According to GFN1-xTB (tight binding), HfTi7N8 [P2/m] has a volume of the unit cell of 147.9 Å³ and a number of atoms in the cell of 16.

According to r2SCAN+rVV10, hexagonal copper(I) phosphide (Cu3P) [P63/mmc] has a volume of the unit cell of 93.84 Å³ and a number of atoms in the cell of 8.

According to r²SCAN, orthorhombic potassium metavanadate (KVO3) [Pbcm] has a volume of the unit cell (20 atoms) of 313.4 Å³ and a volume per atom of 15.67 Å³.

At the GGA-PBEsol level, monoclinic SiGe [Cm] shows a volume of the unit cell of 340.5 Å³, a number of formula units Z of 8 and a volume per atom of 21.28 Å³.

According to MACE-MPA-0 (machine-learned potential), tetragonal niobium digermanide (NbGe2) [I4/mmm] has a volume of the unit cell (6 atoms) of 100.2 Å³.

According to GGA-PBEsol, trigonal AlBiO4 [P3121] has a volume of the unit cell of 275.9 Å³ and a number of formula units Z of 3.

According to rev-vdW-DF2, orthorhombic HfTiMo2Si4 [Pmm2] has a volume of the unit cell of 125.7 Å³ and a number of formula units Z of 1.

According to GGA-PBEsol, TiNb4 [I4/m] has a volume of the unit cell of 173.2 Å³ and a number of atoms in the cell of 10.

According to r²SCAN, GdB3O6 [R-3c] has a volume of the unit cell (hexagonal axes) of 772.8 Å³, a number of formula units Z of 6 and a volume per atom of 12.88 Å³.

According to PET-OMAD-S (machine-learned potential), monoclinic Zr4Pt4SiGe3 [Pm] has a volume of the unit cell (12 atoms) of 199.1 Å³.

At the r2SCAN+D3(BJ) level, Nb2Sn3S10 [C2/m] shows a volume of the unit cell of 673.3 Å³ and a number of atoms in the cell of 30.

At the r²SCAN level, TaPdPt [Ama2] shows a volume of the unit cell of 191.5 Å³, a number of atoms in the cell of 12 and a volume per atom of 15.96 Å³.